First-principles data

r²SCAN+U predicts that orthorhombic chromium vanadate in Cmcm has a specific heat (300 K) of 0.634 J g⁻¹ K⁻¹.
r²SCAN+rVV10 predicts that 3R-MoS2 in R3m has a specific heat (300 K) of 0.392 J g⁻¹ K⁻¹.
r2SCAN gives CuAu-ordered GaAlAs2 in P-4m2 a specific heat (300 K) of 0.368 J g⁻¹ K⁻¹.
r2SCAN predicts that TaRuSb in F-43m has a specific heat (300 K) of 0.176 J g⁻¹ K⁻¹.